Calculated properties

CaNi3Zn2 (Cmmm, no. 65) by r²SCAN+rVV10 -> shear modulus 59 GPa, Young's modulus 152 GPa